First-principles data

Calculations on InTlCaCl4 (#8) with PBEsol yield a unit cell volume of 411.1 Å³ and a number of atoms in the cell of 14.
Calculations on In4SiCS2 (I-42m) with MS1 yield a unit cell volume (Z = 2) of 385.6 Å³.
With PBEsol+U, we obtain for ZrO2 (P42/nmc) a unit cell volume of 66.47 Å³, a number of atoms in the cell of 6 and a volume per atom of 11.08 Å³.
With PBEsol, we obtain for yttrium(III) chloride (YCl3) (#221) a unit cell volume of 142.2 Å³ and a number of formula units Z of 1.
With PBEsol, we obtain for CaAu3Si (I4mm) a unit cell volume of 197.0 Å³, a number of atoms in the cell of 10 and a volume per atom of 19.70 Å³.
Calculations on AmNaFr2F6 (#225) with r2SCAN yield a unit cell volume (40 atoms) of 796.4 Å³ and a volume per atom of 19.91 Å³.
With HSE06+D3, we obtain for MgTa2O6 (P42/mnm) a unit cell volume of 200.9 Å³ and a number of formula units Z of 2.
Calculations on Bi2Au2O2SSe (#99) with rVV10 yield a unit cell volume (Z = 1) of 154.8 Å³.
Calculations on Sr2HfSe4 (I4/mmm) with PBEsol yield a unit cell volume (Z = 2) of 400.5 Å³.
Calculations on LaSi2P2N7 (Pmn21) with r2SCAN yield a unit cell volume (24 atoms) of 276.7 Å³.
Calculations on Cd4SeTe3 (#115) with PBE yield a unit cell volume of 274.1 Å³ and a number of formula units Z of 1.
With LDA, we obtain for rammelsbergite (NiAs2) (Pnnm) a unit cell volume of 93.49 Å³ and a number of formula units Z of 2.